Calculated properties

BaAgSe₂O₈ [P1̄, No. 2] / r2SCAN meta-GGA / distance to the next valence band of its spin: 0.16 eV
CrAlNa₂O₄ [P2/m, No. 10] / r2SCAN+U / distance to the next valence band of its spin: 0.05 eV
CrLaSrO₄ [I4mm, No. 107] / r2SCAN+U / distance to the next valence band of its spin: 0.28 eV
CoNd₂BaS₅ [I4/mcm, No. 140] / r2SCAN meta-GGA / distance to the next valence band of its spin: 0.19 eV
CsAgYBr6 [C2] / r2SCAN+rVV10 / distance to the next valence band of its spin: 0.30 eV
VCoCs₂S₄ [Fddd, No. 70] / r2SCAN+rVV10 / distance to the next valence band of its spin: 0.00 eV
Gd₂GeO₅ [C2/c, No. 15] / r2SCAN meta-GGA / distance to the next valence band of its spin: 0.10 eV
Na₂Cu₂P₂O₇F₂ [C2/c, No. 15] / r2SCAN meta-GGA / distance to the next valence band of its spin: 0.03 eV
Na2LiNpS4 [P2/m] / r2SCAN meta-GGA / distance to the next valence band of its spin: 0.34 eV
PuMnI₆ [P3̄1m, No. 162] / r2SCAN+U+rVV10 / distance to the next valence band of its spin: 0.00 eV
Mn₅VP₆O₂₄ [P1, No. 1] / r2SCAN+U / distance to the next valence band of its spin: 0.02 eV / distance to the valence top of the other spin: 0.05 eV
Rb3Hg2MnCl9 [P-3m1] / r2SCAN+U+rVV10 / distance to the next valence band of its spin: 0.28 eV
VK₂Br₄Cl₂ [C2/m, No. 12] / r2SCAN+U+rVV10 / distance to the next valence band of its spin: 0.16 eV
FeRbSi₃O₈ feldspar [P1̄, No. 2] / r2SCAN+U / distance to the next valence band of its spin: 0.08 eV
TaZrMnO₆ [P4₂nm, No. 102] / r2SCAN+U / distance to the next valence band of its spin: 0.00 eV
monoclinic double perovskite CrSr₂SbO₆ [C2/m, No. 12] / r2SCAN+U / distance to the next valence band of its spin: 0.19 eV